Simulation summary

HfZrN2 in P63/mmc | r2SCAN meta-GGA | linear strain along a (%) per 1% increase in volume 0.33 | percentage change in lattice constant c for a volume change of 1% 0.34
NbMoO4 in Cmmm | r²SCAN+U | linear strain along a (%) per 1% increase in volume 0.32 | Δb/b (%) per 1% ΔV/V 0.46 | percentage change in lattice constant c for a volume change of 1% 0.22
n = 2 Ruddlesden–Popper Sr₃Ti₂O₇ | r2SCAN meta-GGA | linear strain along a (%) per 1% increase in volume 0.33 | percentage change in lattice constant c for a volume change of 1% 0.35
Bi₂CoMnO₆ in C2/c | r²SCAN+U | linear strain along a (%) per 1% increase in volume 0.38 | Δb/b (%) per 1% ΔV/V 0.44 | percentage change in lattice constant c for a volume change of 1% 0.22
kusachiite (copper bismuth oxide) | r2SCAN meta-GGA | linear strain along a (%) per 1% increase in volume 0.33 | percentage change in lattice constant c for a volume change of 1% 0.35
wurtzite-stannite Cu₂HgSiSe₄ | r2SCAN meta-GGA | linear strain along a (%) per 1% increase in volume 0.34 | Δb/b (%) per 1% ΔV/V 0.38 | percentage change in lattice constant c for a volume change of 1% 0.29
Sr₃Ru₂O₇ (bilayer strontium ruthenate) in Ccce | r2SCAN meta-GGA | linear strain along a (%) per 1% increase in volume 0.36 | Δb/b (%) per 1% ΔV/V 0.28 | percentage change in lattice constant c for a volume change of 1% 0.36
Zn4Se3S in R3m | r2SCAN meta-GGA | linear strain along a (%) per 1% increase in volume 0.34 | percentage change in lattice constant c for a volume change of 1% 0.32
Ba₂Cu₂AlF₁₂ in P1̄ | r2SCAN meta-GGA | linear strain along a (%) per 1% increase in volume 0.31 | Δb/b (%) per 1% ΔV/V 0.18 | percentage change in lattice constant c for a volume change of 1% 0.49
NbRu in P4/mmm | r2SCAN meta-GGA | linear strain along a (%) per 1% increase in volume 0.31 | percentage change in lattice constant c for a volume change of 1% 0.38
CaLu2O4 in Cmcm | r2SCAN meta-GGA | linear strain along a (%) per 1% increase in volume 0.32 | Δb/b (%) per 1% ΔV/V 0.28 | percentage change in lattice constant c for a volume change of 1% 0.40
Ag₂MgGeS₄ in I4̄ | r2SCAN meta-GGA | linear strain along a (%) per 1% increase in volume 0.32 | percentage change in lattice constant c for a volume change of 1% 0.35
Y₅NiPb₃ in P6₃/mcm | r2SCAN meta-GGA | linear strain along a (%) per 1% increase in volume 0.25 | percentage change in lattice constant c for a volume change of 1% 0.50
Sc3Co2Si3 in Cmcm | r2SCAN meta-GGA | linear strain along a (%) per 1% increase in volume 0.31 | Δb/b (%) per 1% ΔV/V 0.34 | percentage change in lattice constant c for a volume change of 1% 0.35
Ti₂GaN MAX phase | r2SCAN meta-GGA | linear strain along a (%) per 1% increase in volume 0.33 | percentage change in lattice constant c for a volume change of 1% 0.34
β-zirconium oxide phosphate | r2SCAN meta-GGA | linear strain along a (%) per 1% increase in volume 0.45 | Δb/b (%) per 1% ΔV/V 0.30 | percentage change in lattice constant c for a volume change of 1% 0.26